## ZrTa$_2$Se$_6$ (C2/m, #12)
r²SCAN+D4 results
exfoliation energy normalised by in-plane area: 17.6 meV Å⁻²
E$_{exf}$ (no vdW term): 5.7 meV Å⁻²

## CuSbS$_3$ (R$\bar{3}$, #148)
r²SCAN+rVV10 results
exfoliation energy normalised by in-plane area: 20.8 meV Å⁻²

## Pt$_2$TeSe$_3$ (C2/m, #12)
r²SCAN+rVV10 results
exfoliation energy normalised by in-plane area: 18.6 meV Å⁻²
exfoliation energy E$_{exf}$: 76 meV/atom
exfoliation energy relative to a lower-energy bulk stacking: 21.4 meV Å⁻²

## C$_5$H$_8$NO$_4$Tl (P2$_1$, #4)
r²SCAN+rVV10 results
exfoliation energy normalised by in-plane area: 34.7 meV Å⁻²
exfoliation energy E$_{exf}$: 23 meV/atom
IE (monolayer): 4.73 eV

## CoMnSe$_4$ (P2/m, #10)
r²SCAN+rVV10 results
exfoliation energy normalised by in-plane area: 24.1 meV Å⁻²
exfoliation energy E$_{exf}$: 85 meV/atom
exfoliation energy of the unrelaxed monolayer: 32.0 meV Å⁻²
density of states D(E$_F$) of the free-standing layer: 0.34 per eV per atom
single-layer work function Φ: 5.65 eV

## Ge$_8$Se$_7$S (Cc, #9)
optB86b-vdW results
exfoliation energy normalised by in-plane area: 28.5 meV Å⁻²